Computed values

formula	space group	theory	real part of the relative permittivity at 633 nm	dielectric loss factor ε″ at 633 nm wavelength
Sc3RuSi3	Pnma	r2SCAN	3.7	19
K3Hg2	Immm	r2SCAN	-5.6	2.0